Simulation summary

[r2SCAN+U] CeCl8RbZn2 (R-3): total magnetic moment per formula unit = 1.00 μB